First-principles data

## Ga₈C (P1̄)
DFT (r2SCAN) results
ρ: 5.59 g/cc
E_compound − E_competing phases: 41 meV per atom
crystal binding energy relative to isolated atoms: 3.33 eV atom⁻¹
density of states at the Fermi energy: 0.16 per eV per atom

## 1T-TaS₂ (P3̄m1)
r²SCAN+rVV10 results
ρ: 6.964 g/cc
mean distance to the closest neighbouring atom: 2.469 Å
unit-cell edge length a: 3.370 Å
cell length c: 5.943 Å
⟨d_NN⟩ (S site, 3-fold coordination): 2.469 Å
lab value: density = 7.1 g/cm³ (1s, pycnometry), a = 3.36, c = 5.9 Å (1T, 298 K, powder X-ray diffraction)

## BaRhCd (C2/m)
DFT (r2SCAN) results
ρ: 6.92 g/cc
E_compound − E_competing phases: -3 meV per atom
crystal binding energy relative to isolated atoms: 3.17 eV atom⁻¹
density of states at the Fermi energy: 0.41 per eV per atom

## GdInO₂ (P3m1)
DFT (r2SCAN) results
ρ: 7.56 g/cc
E_compound − E_competing phases: 51 meV per atom

## MgB8H6 (C2/m)
DFT (r2SCAN) results
ρ: 0.92 g/cc
E_compound − E_competing phases: 42 meV per atom
crystal binding energy relative to isolated atoms: 4.57 eV atom⁻¹

## CO2 (R-3c)
r²SCAN+D3(BJ) results
ρ: 1.750 g/cc
mean distance to the closest neighbouring atom: 1.160 Å
lab value: CO2 (solid, Pa-3): density = 1.53 g/cm³ (solid)

## glassy Al₀.₆Mg₀.₃₃Si₀.₀₇Ox
r²SCAN+rVV10 results
remark: a learned potential made the glass
mass density: 3.05 g/cc

## amorphous Hf58Al16La13Ti13 oxide
r²SCAN+rVV10 results
remark: a learned potential made the glass
mass density: 7.504 g/cc
E-modulus: 134.741 GPa
⟨CN_cation⟩: 6.053
bond length (mean): 2.111 Å
formation energy: -3.624 eV atom⁻¹

## Sr₂RuZrO₆ (P4/mmm)
DFT-PBEsol results
ρ: 5.892 g/cc
mean distance to the closest neighbouring atom: 2.152 Å
unit-cell edge length a: 4.027 Å
cell length c: 8.056 Å
⟨d_NN⟩ (Zr site, 6-fold coordination): 2.032 Å

## Sc₆BiSbPS₃ (C2)
DFT (r2SCAN) results
ρ: 4.870 g/cc
mean distance to the closest neighbouring atom: 2.662 Å
unit-cell edge length a: 6.749 Å
b-axis length: 11.65 Å
cell length c: 6.704 Å
conventional unit cell angle β: 109.7 deg

## Co₂Zn₃Sb₄ (P1̄)
r²SCAN+rVV10 results
ρ: 8.15 g/cc
E_compound − E_competing phases: 85 meV per atom
crystal binding energy relative to isolated atoms: 2.95 eV atom⁻¹
density of states at the Fermi energy: 0.22 per eV per atom

## SrPtCuGe₂ (I4̄m2)
DFT (r2SCAN) results
ρ: 8.47 g/cc

## amorphous Sn38In32Si30 oxide
r²SCAN+rVV10 results
remark: a learned potential made the glass
mass density: 5.36 g/cc

## glassy InHfOx (In:Hf = 95:5)
r²SCAN+rVV10 results
remark: a learned potential made the glass
mass density: 6.995 g/cc
E-modulus: 106.153 GPa
⟨CN_cation⟩: 5.600
bond length (mean): 2.152 Å
formation energy: -1.880 eV atom⁻¹

## SrCaPt2Ge6 (Amm2)
DFT-PBEsol results
ρ: 7.952 g/cc
mean distance to the closest neighbouring atom: 2.624 Å
unit-cell edge length a: 6.278 Å
b-axis length: 6.328 Å
cell length c: 10.03 Å
⟨d_NN⟩ (Ca site, 17-fold coordination): 3.378 Å

## Tl₂PbZrSe₄ (I4̄2m)
r²SCAN+rVV10 results
ρ: 7.11 g/cc
E_compound − E_competing phases: 118 meV per atom
crystal binding energy relative to isolated atoms: 3.92 eV atom⁻¹

## YHf₈Al₃ (P4/mmm)
DFT (r2SCAN) results
ρ: 10.64 g/cc
E_compound − E_competing phases: 69 meV per atom
crystal binding energy relative to isolated atoms: 5.67 eV atom⁻¹
density of states at the Fermi energy: 0.93 per eV per atom

## Er₅OsGe₃ (P6₃/mcm)
DFT (r2SCAN) results
ρ: 10.03 g/cc
E_compound − E_competing phases: 184 meV per atom
density of states at the Fermi energy: 0.49 per eV per atom

## V₃Cu₂ (I4/mmm)
DFT (r2SCAN) results
ρ: 7.28 g/cc
crystal binding energy relative to isolated atoms: 4.36 eV atom⁻¹
density of states at the Fermi energy: 0.624 per eV per atom

## ZnW₂O₆ (Cc)
r²SCAN+U results
ρ: 8.24 g/cc

## BaAg₈ (Cmcm)
DFT-PBEsol results
ρ: 8.53 g/cc
E_compound − E_competing phases: 55 meV per atom
density of states at the Fermi energy: 0.29 per eV per atom

## CoAuO₂ (Cmmm)
DFT (r2SCAN) results
ρ: 8.35 g/cc
E_compound − E_competing phases: 269 meV per atom
crystal binding energy relative to isolated atoms: 4.12 eV atom⁻¹

## Sc₂C₃N₆ (C2/m)
DFT (r2SCAN) results
ρ: 2.899 g/cc
mean distance to the closest neighbouring atom: 1.394 Å
unit-cell edge length a: 13.62 Å
b-axis length: 3.507 Å
cell length c: 5.062 Å
conventional unit cell angle β: 95.83 deg

## Gd₂O₂Te (I4/mmm)
DFT (r2SCAN) results
ρ: 7.95 g/cc
E_compound − E_competing phases: -146 meV per atom
crystal binding energy relative to isolated atoms: 6.39 eV atom⁻¹